Calculated properties

| Crystal | Symmetry | Method | Result |
|---|---|---|---|
| MnFe | Cmmm | PET-OMat-S (machine-learned potential) | unit cell volume 134.1 Å³; number of atoms in the cell 12 |
| NaTlNiF$_6$ | P$\bar{3}$1c | DFT-HSE06 | unit cell volume 257.4 Å³; number of atoms in the cell 18; volume per atom 14.30 Å³ |